Computed values

LDA run on tetragonal Co2 Fe3 Pt1 (space group P4/mmm) (remark: another spin order may be lower) finished: total magnetic moment = 11.97 μB per formula unit
r2SCAN run on monoclinic Bi1 La1 O4 (space group C2/c) finished: magnetic moment = 0.00 μB/formula unit
LDA run on tetragonal Ca1 Co1 Sn1 (space group P4/nmm) (remark: other calculations of this phase find no net moment) finished: total magnetic moment = 0.68 μB per formula unit
HSEsol run on tetragonal As2 Ba1 Na2 (space group I4/mmm) finished: magnetic moment = 0.00 μB/formula unit